With PET-OMat-S (machine-learned potential), we obtain for Cs2NaBiI6 (P4/mmm) (P4/mmm order with 67% unlike pairs) an energy relative to the Fm-3m order of 24.67 meV/atom.